Calculated properties

monoclinic Hf2MnTl2Se6 (space group C2/m, monoclinic) by r2SCAN+rVV10 -> rms displacement at 298 K (Tl, a) 0.160 Å, rms displacement at 298 K (Tl, b) 0.165 Å, rms displacement at 298 K (Tl, c) 0.147 Å, rms displacement at 298 K (Mn, a) 0.123 Å, rms displacement at 298 K (Mn, b) 0.117 Å, rms displacement at 298 K (Mn, c) 0.145 Å
tetragonal Zn2CdMg2S5 (space group I-4m2, tetragonal), under biaxial strain of +3% in the (001) plane, other dimensions fixed by r2SCAN meta-GGA -> energy relative to the unstrained cell 16.42 meV/atom, mean in-plane stress, positive in tension 3.764 GPa